Computed values

formula  symmetry  system  method  remark  result  lab value
monoclinic Mn3FeAl2Ta2N8  Pc, monoclinic  Va(Ta)[0], Ta-rich chemical potentials  DFT-r2SCAN  -  formation energy 4.76 eV  -
ZrPtGe(001)/Ba2NF(0001)  -  -  r2SCAN+rVV10  this method failed a lab check: work of separation  work of separation 1.54 J/m²  -
Se(10-10)/tetragonal GeO2(101)  -  -  r2SCAN+rVV10  -  work of separation 0.424 J/m²; shortest distance across 2.80 Å; interface dipole -0.838 eV  -
trigonal Zr2TaRh9  P-3m1, trigonal  -  PET-OMat-S (machine-learned potential)  -  formation energy -0.67 eV per atom  -
tetragonal Sc2VAsO8  I-4, tetragonal  -  TASK  doubtful: the differences between the cells may be largely numerical noise or rounding  electron effective mass 3.35 electron masses  -
Sr3ZnPdO6  R-3c  Zn vacancy, in the growth that favours it most  r2SCAN with HSE06 band edges  -  formation energy with Fermi level at valence band top (charge +2) 3.26 eV; formation energy with Fermi level at valence band top (charge +1) 2.86 eV; formation energy with Fermi level at valence band top (charge -1) 3.85 eV; formation energy with Fermi level at valence band top (charge -2) 5.33 eV  -
orthorhombic FeVO4  Imma, orthorhombic  -  DFT-HSE06  -  calculated band gap 2.71 eV  FeVO4 (phase I, P-1): band gap 2.1 eV
tetragonal WBe12  I4/mmm, tetragonal  -  DFT-r2SCAN  -  reflectance (450 nm) 41 %; reflectance (550 nm) 44 %; reflectance (633 nm) 59 %; reflectance (650 nm) 60 %  -
cubic Ti4Rh7Si6  Im-3m, cubic  -  DFT-r2SCAN  -  reflectance (450 nm) 51 %; reflectance (550 nm) 56 %; reflectance (633 nm) 52 %; reflectance (650 nm) 52 %  -
tetragonal Na2CaNpF8  I-4m2, tetragonal  -  r2SCAN+U  -  sizes of spin moments (with spin-orbit coupling, Np) 2.52 μB; net spin moment (with spin-orbit coupling) 2.88 μB per formula unit  -
tetragonal Ba2IrN  I-42d, tetragonal  -  r2SCAN+rVV10  -  formation energy -0.58 eV per atom  -
LiFeCl4  Cmmm  -  DFT-HSE06  -  formation energy -1.35 eV per atom  -
In0.375Al0.625P/In0.625Al0.375P heterojunction (substrate: GaAs(001))  -  -  HSE06+SOC  -  hole barrier from the first layer into the second -0.161 eV; calculated first layer's gap 2.141 eV; calculated second layer's gap 2.185 eV  -
trigonal SnCdS2  P3m1, trigonal  fixed SnHgS2 cell  DFT-r2SCAN  doubtful  mean Fermi velocity 3.696 10⁵ m/s  -
tetragonal Cu2CoGeSe4  I-4, tetragonal  -  r2SCAN shifted to the HSE06 gap  -  calculated onset above band gap 0.19 eV; onset of direct absorption at 10 per μm 1.70 eV; direct absorption at 589 nm 40 per μm; efficiency of an ideal solar cell 0.5 μm thick by direct absorption 27.0 %  -
orthorhombic perovskite YGaO3  -  -  DFT-HSE06  -  volume 10.9 Å³ per atom  -